With r2SCAN, we obtain for a complex of Mg on the In site and a missing P atom in zinc-blende InP a metastable transition level above valence band (+2/+1) of 0.36 eV and a metastable transition level above valence band (+1/0) of -0.01 eV. With r2SCAN, we obtain for Mg3Au on amorphous Al2O3 (remark: a learned potential made the glass; this method failed a lab check: effective work function on HfO₂) an effective work function of 3.43 eV.